InSnSeCl (No. 129)
functional: r2SCAN
m*_DOS,e: 0.95 mₑ
electron effective mass in the lightest direction: 0.18 mₑ
heaviest principal electron mass: 1.57 mₑ
interband spacing to the next-higher band at the electron band edge: 0.11 eV
m*_DOS,h: 0.45 mₑ
lowest hole effective mass in any crystal direction: 0.11 mₑ

Y₂ZnGa₂O₇ (No. 186)
functional: r2SCAN
m*_DOS,e: 0.41 mₑ
electron effective mass in the lightest direction: 0.38 mₑ
heaviest principal electron mass: 0.50 mₑ
interband spacing to the next-higher band at the electron band edge: 0.23 eV
m*_DOS,h: 13.35 mₑ
lowest hole effective mass in any crystal direction: 7.78 mₑ

Li₂SiS₃ (No. 36)
functional: r2SCAN
m*_DOS,e: 1.63 mₑ
electron effective mass in the lightest direction: 0.51 mₑ
heaviest principal electron mass: 0.86 mₑ
interband spacing to the next-higher band at the electron band edge: 0.50 eV
m*_DOS,h: 2.71 mₑ
lowest hole effective mass in any crystal direction: 0.86 mₑ

PbGa₂Br₈ (No. 12)
functional: r2SCAN
m*_DOS,e: 1.63 mₑ
electron effective mass in the lightest direction: 0.54 mₑ
heaviest principal electron mass: 3.00 mₑ
interband spacing to the next-higher band at the electron band edge: 0.55 eV
m*_DOS,h: 8.08 mₑ
lowest hole effective mass in any crystal direction: 2.13 mₑ

NaAgSe (No. 29)
functional: r2SCAN
m*_DOS,e: 0.20 mₑ
electron effective mass in the lightest direction: 0.18 mₑ
heaviest principal electron mass: 0.23 mₑ
interband spacing to the next-higher band at the electron band edge: 1.29 eV
m*_DOS,h: 0.85 mₑ
lowest hole effective mass in any crystal direction: 0.43 mₑ

Mg₃Ga₄Se₆S₃ (No. 164)
functional: r2SCAN+rVV10
m*_DOS,e: 0.19 mₑ
electron effective mass in the lightest direction: 0.14 mₑ
heaviest principal electron mass: 0.45 mₑ
interband spacing to the next-higher band at the electron band edge: 0.32 eV
m*_DOS,h: 3.19 mₑ
lowest hole effective mass in any crystal direction: 1.38 mₑ

HfNbHS₄ (No. 156)
functional: r2SCAN+D4
m*_DOS,e: 3.17 mₑ
minimum interband spacing to the next-higher band over near-edge electron states: 1.06 eV
electron effective mass in the lightest direction: 0.35 mₑ
interband spacing to the next-higher band at the electron band edge: 1.20 eV
m*_DOS,h: 1.60 mₑ
minimum energy spacing between the highest and second-highest valence bands near the band edge: 0.00 eV

LiBiOBr₂ (No. 129)
functional: r2SCAN
m*_DOS,e: 0.74 mₑ
electron effective mass in the lightest direction: 0.26 mₑ
heaviest principal electron mass: 46.98 mₑ
interband spacing to the next-higher band at the electron band edge: 0.69 eV
m*_DOS,h: 5.00 mₑ
lowest hole effective mass in any crystal direction: 1.42 mₑ